Compound; Symmetry; Functional; Result
alpha-IrV; -; HSE06+D3; cell volume (8 atoms) 103.4 Å³
Cs3FO4Se; I4/mcm, No. 140; r²SCAN; "cell volume 807.8 Å³; number of formula units Z 4"
MgS4Zn3; Pm, No. 6; r²SCAN; "cell volume 162.8 Å³; number of formula units Z 1"
AgCd; Immm, No. 71; r²SCAN; "cell volume 155.6 Å³; number of atoms in the cell 8"
Si-wadeite (potassium tetrasilicate); -; r²SCAN; "cell volume 360.9 Å³; number of formula units Z 2; volume per atom 12.03 Å³"
As3In5NSb; R3m, No. 160; r²SCAN; "cell volume (hexagonal axes) 809.6 Å³; number of atoms in the cell 30"
AgAt (silver astatide); F-43m, No. 216; r²SCAN+rVV10; "cell volume 300.3 Å³; number of atoms in the cell 8"
WB4 (tungsten tetraboride); Immm, No. 71; PET-OMat-S (machine-learned potential); "cell volume 85.90 Å³; number of atoms in the cell 10"
F6FeLiZn; P321, No. 150; r²SCAN+U; cell volume (27 atoms) 287.6 Å³
Cl2H4K3Rb3; C2, No. 5; HSE06; "cell volume 691.3 Å³; number of formula units Z 2; volume per atom 28.81 Å³"
Ni5Pd; P-62m, No. 189; r²SCAN; "cell volume (6 atoms) 68.34 Å³; volume per atom 11.39 Å³"
Ni2V; Cmcm, No. 63; r²SCAN; "cell volume (Z = 4) 134.5 Å³; volume per atom 11.21 Å³"
PbSnTe2; R-3m; PET-OMat-S (machine-learned potential); "cell volume (hexagonal axes) 410.7 Å³; number of atoms in the cell 12; volume per atom 34.22 Å³"
HgNa2P2Rb2; R-3m, No. 166; r²SCAN; cell volume (hexagonal axes, Z = 3) 698.9 Å³
Si4TiW; C2/m, No. 12; LDA; "cell volume 160.8 Å³; number of atoms in the cell 12"
AlBiInSb; Pmm2, No. 25; PET-OMAD-S+D3(BJ) (machine-learned potential); "cell volume 128.1 Å³; number of formula units Z 1"
Cu3Hf3In2Mg3Zn; Imm2, No. 44; GGA-PBEsol; "cell volume 421.0 Å³; number of atoms in the cell 24"
Hf2MoPd; P4/mmm, No. 123; HSE06; cell volume (4 atoms) 72.73 Å³
Cs2Se3; Imm2, No. 44; r²SCAN+rVV10; "cell volume 369.0 Å³; number of atoms in the cell 10"
matlockite-type lead bromofluoride; -; PBE+D3; "cell volume 133.6 Å³; number of formula units Z 2"
Hf3TiNi2Si4; Amm2; GGA-PBEsol; "cell volume 297.6 Å³; number of formula units Z 2; volume per atom 14.88 Å³"
C7H6AuCl3N2; Cc, No. 9; r²SCAN+rVV10; "cell volume 1009 Å³; number of atoms in the cell 76"
Bi11GaIn20Se48; F222, No. 22; HSEsol; cell volume (Z = 4) 8973 Å³
AuBa16Mo8O48Y7; C2/m, No. 12; r²SCAN+U; "cell volume (160 atoms) 2389 Å³; volume per atom 14.93 Å³"
L10 IrNb; -; AM05; cell volume (Z = 1) 30.92 Å³
LiO2RbZn; C2/m, No. 12; r²SCAN; cell volume (20 atoms) 272.7 Å³
CuLu2NaS4; C2/m, No. 12; r²SCAN; "cell volume 669.1 Å³; number of formula units Z 4"
K2S2Zn; Ibam, No. 72; r²SCAN+rVV10; "cell volume 512.4 Å³; number of atoms in the cell 20; volume per atom 25.62 Å³"
ordered Hf0.5Zr0.5O2; P21212, No. 18; GGA-PBEsol; "cell volume (12 atoms) 146.0 Å³; volume per atom 12.16 Å³"
CCa2F2N2; P-3m1, No. 164; HSE06; "cell volume (Z = 1) 99.96 Å³; volume per atom 14.28 Å³"
BaSrIn4Sb4; P-3m1; PET-OMat-S (machine-learned potential); "cell volume 360.4 Å³; number of formula units Z 1"
BaLiP2Sc; I-4m2, No. 119; r²SCAN0; cell volume (10 atoms) 235.9 Å³